Computed values

1. TiKPBr2 [P-6m2]: PBEsol unit cell volume 138.6 Å³, number of formula units Z 1, volume per atom 27.71 Å³
2. ZrSnS2Se2 [Pm]: LDA unit cell volume 141.5 Å³, number of formula units Z 1
3. In6S7 [P21/m]: PET-OMat-S (machine-learned potential) unit cell volume 627.2 Å³, number of formula units Z 2, volume per atom 24.12 Å³
4. ZrTe2 [Fd-3m]: PBEsol unit cell volume (48 atoms) 1430 Å³
5. Sn2Ni2Cu3Ag [Amm2]: PBE unit cell volume 237.0 Å³, number of formula units Z 2, volume per atom 14.81 Å³
6. Nb2V2CN3 [P4mm]: r2SCAN unit cell volume (Z = 1) 79.43 Å³
7. Al3Ga2As5 [Imm2]: PBEsol volume of the conventional unit cell (20 atoms) 457.0 Å³, volume per atom 22.85 Å³
8. Fe3RuTi4 [P4/mmm]: PET-OMat-S (machine-learned potential) volume of the unit cell 106.9 Å³, number of atoms in the cell 8
9. CuS2F [C2221]: SevenNet-0 (machine-learned potential) unit cell volume 246.8 Å³, number of formula units Z 4
10. K3Tl5Cu12Te16 [P4/mmm]: PBEsol unit cell volume 933.1 Å³, number of atoms in the cell 36
11. NiPtGeSi [P21/m]: PET-OMat-S (machine-learned potential) cell volume V 117.2 Å³, number of atoms in the cell 8
12. FeTm4SbO10 [Pm]: r²SCAN+U cell volume V 799.4 Å³, number of atoms in the cell 64